At the HSE06+D3(BJ) level, Ir(Se) (site 3 of 3) in ZrSe3 (space group P21/m, no. 11) (1 of 24 replaced) shows a substitution energy of 4.27 eV. According to r2SCAN, F substituting for O (site 1 of 3) in MgO (space group Ibam) (1 in 24) has a substitution energy of 1.55 eV. At the HSE06 level, Zr(Nb) in TiNbV4 (space group F-43m, no. 216) (1 of 4 replaced) (remark: doubtful: the cell isn't fully relaxed) shows a substitution energy of 0.55 eV. According to vdW-DF-C09, Cd(In) (site 1 of 2) in ordered In0.5Ga0.5Se0.25Te0.75 (space group P3m1, no. 156) (1 of 8 replaced) (remark: doubtful: it includes the strain energy of another functional's geometry) has a substitution energy of 0.57 eV. According to HSE06, Ag(Pt) in Pt2PdSi4 (space group R-3m, no. 166) (1 of 8 replaced) (remark: doubtful: it includes the strain energy of another functional's geometry) has a substitution energy of 3.17 eV. At the MS-PBEl level, Fe(Cu) in 3R β-CuCNS (1 of 8 replaced) (remark: doubtful: it includes the strain energy of another functional's geometry) shows a substitution energy of 0.32 eV. According to optB86b-vdW, Al substituting for Ni in NiBiTe (space group Pmn21) (1 in 8) (remark: doubtful: it includes the strain energy of another functional's geometry) has a substitution energy of 0.33 eV. At the r2SCAN+D3(BJ)-ATM level, Sn(Ga) in Mo2Ga2C (space group P63/mmc, no. 194) (1 of 16 replaced) shows a substitution energy of 0.28 eV. At the AM05 level, Pt(Ge) in tetragonal GeO2 (1 of 8 replaced) (remark: doubtful: it includes the strain energy of another functional's geometry) shows a substitution energy of 3.53 eV. At the r2SCAN level, Nb(Ta) in Ta2VO6 (space group P42/mnm, no. 136) (1 of 8 replaced) (remark: not the ground state) shows a substitution energy of 0.64 eV. According to PET-MAD-S 1.6 (machine-learned potential), Zr(Ti) in TiCoAl (space group I4mm, no. 107) (1 of 9 replaced) has a substitution energy of 0.34 eV. At the PBEsol level, Bi(Sb) in Ba2Sr2Sb2O (space group I4/mmm, no. 139) (1 of 10 replaced) shows a substitution energy of 0.28 eV. At the SG4 level, La(Ba) in BaPt2Ga2 (space group I4/mmm, no. 139) (1 of 5 replaced) (remark: doubtful: it includes the strain energy of another functional's geometry) shows a substitution energy of -0.84 eV. At the r2SCAN level, Na(In) in In (space group Im-3m, no. 229) (1 of 32 replaced) (remark: doubtful) shows a substitution energy of -0.79 eV. According to SOGGA, Mg substituting for Mo (15-fold site) in Mo5Si3 (space group C2/c) (1 in 20) has a substitution energy of 1.17 eV. At the BEEF-vdW level, Ca(Ba) (9-fold site) in Ba3SrPt2O9 (space group P-3m1, no. 164) (1 of 6 replaced) (remark: doubtful: it includes the strain energy of another functional's geometry) shows a substitution energy of 0.87 eV. At the r2SCAN level, Sb(Ge) (site 3 of 3) in ordered Ge0.625Si0.375 (space group P-4m2, no. 115) (1 of 20 replaced) shows a substitution energy of 1.06 eV. At the r2SCAN level, O(N) (site 1 of 5) in ordered Hf0.75Ti0.25N (space group C2/m, no. 12) (1 of 24 replaced) shows a substitution energy of -1.19 eV. According to TM, Zr substituting for Hf (next to 4 C and 2 N) in Hf2NbCN2 (space group I4mm) (1 in 10) (remark: doubtful: it includes the strain energy of another functional's geometry) has a substitution energy of 0.20 eV. At the r2SCAN level, Ba substituting for La in LaSbO4 (space group C2/c) (1 in 8) shows a substitution energy of 4.71 eV. According to HSE06, Sb(Ge) in KGeCl3 (space group P21/m, no. 11) (1 of 6 replaced) has a substitution energy of 1.36 eV. At the r2SCAN level, P(Ge) (next to 1 Ge and 3 Sn) in Sn5Ge7 (space group P3, no. 143) (1 of 21 replaced) (remark: doubtful) shows a substitution energy of 0.12 eV. At the MS1 level, Pt substituting for Sn in kesterite Cu2ZnSnSe4 (space group I-4) (1 in 5) (remark: doubtful: it includes the strain energy of another functional's geometry) shows a substitution energy of 1.72 eV. According to MACE-MPA-0 (machine-learned potential), Mn(Co) in CoAg (space group R-3m, no. 166) (1 of 16 replaced) has a substitution energy of -0.59 eV.